r2SCAN predicts that CaH5B (Pmn21, orthorhombic) has a cell volume V (Z = 2) of 130.5 Å³. LDA gives Nb2TiSi2C5 (P3m1, trigonal) a unit-cell volume (10 atoms) of 119.7 Å³. PBE+D3(BJ) gives TaNbS2Se2 (P3m1, trigonal) a cell volume V of 120.1 Å³ and a number of formula units Z of 1. r²SCAN+rVV10 gives AgAsSe2 (R-3, rhombohedral) a unit cell volume (hexagonal axes, 72 atoms) of 1719 Å³. r²SCAN+rVV10 predicts that alpha-NaOH (Cmcm) has a volume of the conventional unit cell (Z = 4) of 122.5 Å³. PET-MAD-S 1.6+D3(BJ) (machine-learned potential) predicts that Mg4Cl3FAt4 (I-42m) has a unit-cell volume of 656.6 Å³, a number of atoms in the cell of 24 and a volume per atom of 27.36 Å³. r2SCAN gives Mg7In2Ga (P3m1) a unit cell volume of 232.6 Å³, a number of atoms in the cell of 10 and a volume per atom of 23.26 Å³. r2SCAN predicts that AlCa3Sb3 (Pnma, orthorhombic) has a unit-cell volume (28 atoms) of 832.2 Å³ and a volume per atom of 29.72 Å³. LDA predicts that GaBNP (P-6m2, hexagonal) has a unit cell volume of 65.14 Å³ and a number of atoms in the cell of 4. N12 predicts that RhAsSe (Pca21) has a cell volume (12 atoms) of 206.4 Å³ and a volume per atom of 17.20 Å³. r2SCAN predicts that MoPd3 (I4/mmm) has a unit-cell volume of 118.3 Å³, a number of atoms in the cell of 8 and a volume per atom of 14.79 Å³. OFR2 predicts that ScHf5 (P-62m) has a conventional cell volume of 131.8 Å³, a number of formula units Z of 1 and a volume per atom of 21.97 Å³. HSE06 predicts that Au4CaBaSi4 (Cmmm, orthorhombic) has a unit-cell volume (20 atoms) of 401.2 Å³. PBEsol predicts that Co4HfZrSi4 (Cmmm) has a unit cell volume of 261.1 Å³ and a number of formula units Z of 2. HSE06 gives HgMgTe2 (I-42d, tetragonal) a unit cell volume of 554.6 Å³ and a number of formula units Z of 4. r²SCAN+rVV10 predicts that NaAlTe2 (I4/mcm) has a cell volume V of 458.7 Å³, a number of atoms in the cell of 16 and a volume per atom of 28.67 Å³. PET-OMat-S (machine-learned potential) gives FeTeO3F (P21/c, monoclinic) (remark: not the ground state) a volume of the unit cell of 331.9 Å³ and a number of formula units Z of 4. r2SCAN gives Zr2PdTe4 (C2/m, monoclinic) a cell volume V (14 atoms) of 375.5 Å³. r²SCAN+D3(BJ) predicts that rhombohedral Bi2Te3 (R-3m) has a unit cell volume (hexagonal axes, 15 atoms) of 524.4 Å³. HSE06 predicts that Sc2Ni6B (Fm-3m) has a cell volume of 424.3 Å³ and a number of atoms in the cell of 36. RPBE gives InLa3 (Fm-3m, cubic) a cell volume (16 atoms) of 560.4 Å³. r2SCAN predicts that KRb3Br4F4 (Amm2, orthorhombic) has a volume of the conventional unit cell of 625.7 Å³ and a number of atoms in the cell of 24. r2SCAN predicts that PtCo5 (P-62m, hexagonal) has a volume of the unit cell (Z = 1) of 69.30 Å³. r2SCAN predicts that RhHf3N (Cmcm, orthorhombic) has a unit cell volume of 324.4 Å³ and a number of formula units Z of 4. PBE+U predicts that V4Fe3SrO12 (C2/m, monoclinic) has a cell volume (Z = 2) of 428.4 Å³ and a volume per atom of 10.71 Å³. r2SCAN predicts that Ni2Sr3GeSi3O15 (Cc, monoclinic) has a cell volume of 1097 Å³, a number of formula units Z of 4 and a volume per atom of 11.43 Å³. SevenNet-0 (machine-learned potential) gives Ca4Mg2As2BiSb (Cm, monoclinic) a volume of the conventional unit cell (20 atoms) of 573.3 Å³ and a volume per atom of 28.66 Å³. SevenNet-l3i5 (machine-learned potential) gives KRb2TeH (P4/mmm, tetragonal) a cell volume of 180.0 Å³ and a number of formula units Z of 1. SevenNet-l3i5 (machine-learned potential) predicts that Fe2CoPd (P4/mmm) (remark: doubtful: it relaxed to a cell whose proportions differ from the given one's by over 8%) has a unit cell volume of 50.97 Å³ and a number of atoms in the cell of 4. PBEsol predicts that Fe6MoCr2Si3 (Immm, orthorhombic) has a unit-cell volume (Z = 2) of 262.4 Å³. r²SCAN+rVV10 gives BiInSr (Pnma, orthorhombic) a unit-cell volume (12 atoms) of 416.8 Å³ and a volume per atom of 34.73 Å³. r²SCANh gives HoN (holmium nitride) (Fm-3m, cubic) a cell volume V of 113.8 Å³, a number of atoms in the cell of 8 and a volume per atom of 14.23 Å³.